Crystal, Space group, Method, Result
In2Ga3P4Sb, "Cm, No. 8", PET-MAD-S 1.6 (machine-learned potential), unit cell volume 476.6 Å³; number of atoms in the cell 20
CaBi2O4, "C2/m, No. 12", SevenNet-0 (machine-learned potential), unit cell volume (14 atoms) 251.9 Å³
FeSi2, Fm-3m, MACE-MPA-0 (machine-learned potential), unit cell volume 157.1 Å³; number of formula units Z 4
InBiS2, P-6m2, r²SCAN, unit cell volume (Z = 1) 115.3 Å³
ScTaCl8, P2, PET-MAD-S 1.6+D3(BJ) (machine-learned potential), unit cell volume 261.1 Å³; number of atoms in the cell 10
Zn2CdHgSe4, "P-42m, No. 111", PBE, unit cell volume 213.6 Å³; number of formula units Z 1
BaCaHf2O6, "I4mm, No. 107", LDA, unit cell volume 274.7 Å³; number of formula units Z 2; volume per atom 13.73 Å³
Ca4NiCo3, "Pmm2, No. 25", PBEsol, unit cell volume (Z = 1) 169.7 Å³; volume per atom 21.21 Å³